We ran DFT-PBEsol on HfIr8 (space group I4/mmm) and found that its volume of the unit cell is 262.3 Å³ and its number of formula units Z is 2. When CaMgSe2 (space group P4/mmm) is calculated with r2SCAN+rVV10, the unit-cell volume (4 atoms) is 93.08 Å³ and the volume per atom is 23.27 Å³. When YMoSi (space group P4/nmm) is calculated with DFT-r2SCAN, the cell volume V is 116.7 Å³ and the number of formula units Z is 2. When Sr2ZrTiO6 (space group Fm-3m) is calculated with rigid-ion Morse (force field), the cell volume V is 525.8 Å³ and the number of formula units Z is 4. When delafossite AgInO2 (space group R-3m) is calculated with optB86b-vdW, the cell volume (hexagonal axes) is 179.3 Å³, the number of formula units Z is 3 and the volume per atom is 14.94 Å³. When SrSnAs (space group P21/m) is calculated with DFT-r2SCAN, the unit-cell volume is 176.3 Å³ and the number of atoms in the cell is 6. When TaRu3 (space group Pm-3m) is calculated with DFT-r2SCAN, the unit cell volume is 58.04 Å³ and the number of formula units Z is 1. When Ga4AlAs4Sb (space group Imm2) is calculated with DFT-PBEsol, the volume of the unit cell is 487.7 Å³ and the number of formula units Z is 2. When AuV2S4 (space group Cm) is calculated with r2SCAN+rVV10, the unit cell volume is 237.2 Å³, the number of atoms in the cell is 14 and the volume per atom is 16.94 Å³. We ran r2SCAN+rVV10 on CeZnPN (space group R-3m) and found that its unit-cell volume (hexagonal axes, 24 atoms) is 408.5 Å³. We ran EAM (force field) on Pd4Ag5 (space group C2/m) and found that its unit cell volume is 284.7 Å³ and its number of formula units Z is 2. When Pb3SeTe2 (space group P-3m1) is calculated with DFT (LDA), the conventional cell volume is 181.8 Å³ and the number of formula units Z is 1.